First-principles data

Pd$_{7}$Se$_{4}$(100)/hexagonal GaN(11$\bar{2}$0) interface | r2SCAN+rVV10 | shortest interfacial contact distance: 2.11 Å
F-43m VFeSb(100) on Fm-3m NiO(100) | r2SCAN+rVV10 | shortest interfacial contact distance: 1.86 Å | interface dipole: -0.15 eV